{"compound": "TbScS3", "space_group": "Pnma", "method": "DFT (r2SCAN)", "formation enthalpy [eV per atom]": -2.3}
{"compound": "SnTa2", "space_group": "I4/mmm, #139", "method": "DFT (r2SCAN)", "formation enthalpy [eV per atom]": 0.0}
{"compound": "NiMgO3", "space_group": "R-3, #148", "method": "r2SCAN+rVV10", "formation enthalpy [eV per atom]": -1.8}
{"compound": "NaB3H8", "space_group": "Pmn21", "method": "r2SCAN+rVV10", "formation enthalpy [eV per atom]": -0.2}
{"compound": "ZnIrSr2", "space_group": "Amm2, #38", "method": "DFT (r2SCAN)", "formation enthalpy [eV per atom]": -0.3}
{"compound": "Ag3Cl3F2", "space_group": "Cm, #8", "method": "DFT (r2SCAN)", "formation enthalpy [eV per atom]": -0.8}
{"compound": "TiZr2TaN2", "space_group": "Amm2, #38", "method": "SCAN", "formation enthalpy [eV per atom]": -1.3}
{"compound": "Zr2Sb", "space_group": "I4/mmm", "method": "DFT-PBEsol", "formation enthalpy [eV per atom]": -0.7}